DFT results

We ran DFT (r2SCAN) on LiLa2SbO6 in P21/c, No. 14 (remark: without LO-TO splitting) and found that its ω_max(Γ) is 660 cm-1.
When silicon incorporated on the vanadium sublattice in YVO4 in I41/amd, No. 141 is calculated with hybrid DFT (HSE06) (remark: further charges may be stable), the PL band width W(300 K) for electron capture by the 0 state is 0.74 eV.
When BiZnFe11O19 in P63mc (transition: Curie) is calculated with HSE06 fit to orders, Monte Carlo, the Curie temperature from HSE06 energy mapping is 489 K.
We ran DFT (r2SCAN) on Mg3ZrIn4 in I4/mmm, No. 139 and found that its plasma frequency is 4.65 eV, its Fermi velocity vF (rms) is 6.78 ×10⁵ m/s, its ρ0λ product is 16.9 ×10⁻¹⁶ Ω m², its ħω_p,min is 4.55 eV, its Drude plasma energy (maximum over directions) is 4.85 eV and its best-axis ρλ is 14.6 ×10⁻¹⁶ Ω m².
When MgSnN2 in R-3m is calculated with DFT (r2SCAN), the bulk modulus B0 is 178 GPa.
We ran r²SCAN+U on Na3Mg2FeO6 in C2/m and found that its shortest Fe–O distance is 1.90 Å, its shortest Mg–O distance is 2.08 Å and its shortest Na–O distance is 2.30 Å.
We ran DD-RSH-CAM on F on Se's site in Ge4SeS3 in P-1 (remark: further charges may be stable) and found that its charge-state transition level (+/-) referenced to the VBM is 1.13 eV and its charge-state transition level (+/-) under the CBM is 0.49 eV.
We ran DFT (r2SCAN) on CaSc2O4 in Cmcm and found that its B/G is 1.80, its longitudinal speed of sound is 8.51 km s⁻¹, its transverse elastic wave velocity vt is 4.81 km s⁻¹, its average sound velocity is 5.35 km s⁻¹, its Debye characteristic temperature is 699 K and its theoretical minimum κL is 1.9 W/mK.
When Au2InSn in P-3m1, No. 164 (superlattice period 2 + 2) is calculated with DFT (PBEsol), the average volume per atom is 22.1 A^3/atom.
When BaCoCr2O8 in C2/m, No. 12 is calculated with r²SCAN+U, the VBM offset between the two spin channels is 0.65 eV and the opposite-spin CBM relative to the overall CBM is 0.33 eV.
When MgHg2ZnSe4 in Fmm2, No. 42 is calculated with hybrid DFT (HSE06), the calculated bandgap is 1.27 eV.
We ran DFT (r2SCAN) on HfNi5Pt6 in Cmmm and found that its number of electrons in occupied 5d states per Hf atom is 3.0, its centroid of the occupied Hf 5d PDOS (EF = 0) is -3.76 eV, its number of electrons in occupied 3d states per Ni atom is 8.7, its centroid of the occupied Ni 3d PDOS (EF = 0) is -1.96 eV, its number of electrons in occupied 5d states per Pt atom is 9.0 and its centroid of the occupied Pt 5d PDOS (EF = 0) is -3.77 eV.
When indium incorporated on the cadmium sublattice in CdAl4As4Se in R3m, No. 160 is calculated with r²SCAN with HSE06 band edges, the unpaired electron count at charge +1 is 0.00, the unpaired electron count at charge 0 is 1 and the unpaired electron count at charge -1 is 0.00.
When Ca3GeSe4 in Pmm2, No. 25 is calculated with DFT (r2SCAN), the refractive index for polarisation parallel to the a-axis is 3.014, the refractive index nb (E ∥ b) is 2.588 and the refractive index for light polarized along the c axis is 2.750.
We ran SevenNet-0 (machine-learned potential) on TiWRuAl3 in Amm2, No. 38 and found that its average volume per atom is 15.1 A^3/atom.
When YAgMo2O8 in P-1 is calculated with DFT (r2SCAN), the CBM effective mass is 1.90 m0.
When the (24-1) surface of Hf4C3 in C2/c is calculated with DFT (r2SCAN), the adsorption energy of intact H2O (r²SCAN) is -0.88 eV.
We ran DFT (r2SCAN) on Y2CrPt4Ge3 in P-4m2 and found that its average Bader charge of Y is 1.84 e, its average Bader charge of Cr is 0.86 e, its average Bader charge of Pt is -1.29 e and its average Bader charge of Ge is 0.21 e.
We ran DFT (r2SCAN) on CoB in Pnma, No. 62 (at T = 600 K) and found that its frequency below which phonons contribute 50% of κL is 150 cm-1 and its frequency below which phonons contribute 90% of κL is 264 cm-1.
We ran r²SCAN+rVV10 with HSE06 band edges on Ge on Sb's site in orthorhombic Sb2Se3 in Pnma (site 4c at 0.36 0.25 0.96) and found that its PL band width W(300 K) for electron capture by the 0 state is 0.34 eV.
When Fe7Ti3O15 in Cc is calculated with r²SCAN+U shifted to the HSE06 gap, the calculated absorption threshold measured from the band-gap energy is 0.20 eV, the direct absorption edge (α = 10 μm⁻¹) is 2.68 eV, the linear absorption coefficient (direct transitions, 589 nm) is 1.3 per μm and the photovoltaic efficiency limit of a 0.5 μm film from direct optical transitions is 25.7 %.
When Ca2LaBiTe2 in P-3m1, No. 164 is calculated with rev-vdW-DF2, the average volume per atom is 33.5 A^3/atom.
When Fr2KRhF6 in Fm-3m is calculated with DFT (r2SCAN), the density-of-states mass of conduction electrons is 7.2 m0, the conduction-band effective DOS at 300 K is 4.9e+20 cm⁻³, the splitting between the lowest and second-lowest conduction bands is 0.05 eV and the splitting of the top two valence bands is 0.00 eV.
We ran DFT (r2SCAN) on the (0 0 1) face of Pt3B in Imm2, No. 44 (terminated by 3 Pt over B and, on the other side, terminated by B over 3 Pt) and found that its γ_avg is 1.38 J/m2 and its average of the principal surface stresses (mean of both faces, tension positive) is 3.8 N/m.
When Ti6In2CO in Fm-3m, No. 225 is calculated with DFT (r2SCAN), the ħω_p (intraband, unscreened) is 0.99 eV, the position of the lowest plasmon resonance is 14.94 eV, the solar absorptance of an opaque sample is 48 %, the visible transmittance T_vis at a film thickness of 10 nm is 19 % and the mean imaginary dielectric constant ε₂ due to interband transitions at wavelengths of 800 to 2500 nm is 31.
We ran DFT (r2SCAN) on CuAl2-type FeGe2 and found that its average energy of a set of vacancies is 1.29 eV.
When Pd8GaSb2 in Immm, No. 71 is calculated with DFT (r2SCAN), the formation energy from the elements is -0.45 eV/atom.
When WMo5Rh6 in Cmmm, No. 65 is calculated with DFT (r2SCAN), the reflectivity (450 nm) is 66 %, the reflectivity (550 nm) is 66 %, the reflectivity (633 nm) is 66 % and the reflectivity (650 nm) is 66 %.
We ran DFT (r2SCAN) on LaPt2B in P6222, No. 180 and found that its bulk modulus B0 is 136 GPa.
We ran r²SCAN+SOC on Y2HfTi3Ir4 in C222 (+1.6% uniaxial strain along [100]) and found that its calculated bandgap is 0.00 eV.
When Mn3FeNi4 in P4/mmm is calculated with DFT (PBEsol), the lowest Γ-point phonon frequency excluding acoustic modes (imaginary reported as negative) is 95.97 cm-1.
We ran SevenNet-l3i5 (machine-learned potential) on FeAlSe3 in Cmc21 (remark: doubtful: it relaxed to a cell whose proportions differ from the given one's by over 8%) and found that its formation energy from the elements is -0.42 eV/atom.